Calculated properties

## Mo6HfS8 (P-1, No. 2)
DFT-r2SCAN results
volume of the conventional unit cell (Z = 1): 286.2 Å³

## Al2Si2O7 (C2/c, No. 15)
r2SCAN+rVV10 results
volume of the conventional unit cell: 458.9 Å³
number of atoms in the cell: 44
volume per atom: 10.43 Å³

## cubic YOH (F-43m, No. 216)
HSE12 results
volume of the conventional unit cell (12 atoms): 145.0 Å³
volume per atom: 12.08 Å³

## Ta2TiV2C5 (R3m, No. 160)
DFT-r2SCAN results
volume of the conventional unit cell (hexagonal axes): 303.4 Å³
number of formula units Z: 3

## Zr5O8 (R-3m, No. 166)
vdW-DF3-opt2 results
volume of the conventional unit cell (hexagonal axes, 39 atoms): 517.2 Å³

## Hf2Co (I4/mcm)
DFT-r2SCAN results
volume of the conventional unit cell: 215.0 Å³
number of formula units Z: 4

## AlTa4Ge (P4/mcc, No. 124)
DFT-PBE results
volume of the conventional unit cell: 205.8 Å³
number of formula units Z: 2

## Zr6N2O (Pnnm, No. 58)
MACE-MPA-0 (machine-learned potential) results
volume of the conventional unit cell (18 atoms): 290.4 Å³

## alpha-quartz SiO2 (P3121, No. 152)
non-SCC DFTB (tight binding) results
volume of the conventional unit cell (Z = 3): 110.6 Å³

## Pb3SnS4 (Amm2)
DFT (LDA) results
volume of the conventional unit cell (16 atoms): 378.5 Å³

## Zn5Se2S2Te (Imm2, No. 44)
DFT-PBEsol results
volume of the conventional unit cell (20 atoms): 440.6 Å³

## ZnSnSb2 (I-42d)
HSE06+D3 results
volume of the conventional unit cell (16 atoms): 481.8 Å³